| formula | space group | theory | cell volume [Å³] | number of formula units Z |
|---|---|---|---|---|
| CdAgCsTe₂ | P2₁/c | r²SCAN+rVV10 | 1330 | 8 |